Simulation summary

Within HSE06 hybrid DFT, a vacancy of O next to interstitial H in HfZrO4 (Pc) (an ordered alloy) (remark: the atom fills the vacancy) is found to have a binding energy of the complex (Fermi level in the middle of the gap, energy cost of separating the pair) of 0.55 eV and a binding energy of the complex (neutral defects, energy cost of separating the pair) of 2.81 eV.
Within r2SCAN meta-GGA, pyrite-type SiAs2 (Pa-3) is found to have an As–As nearest-neighbor distance of 2.40 Å and a first-neighbor distance r(Si–As) of 2.53 Å.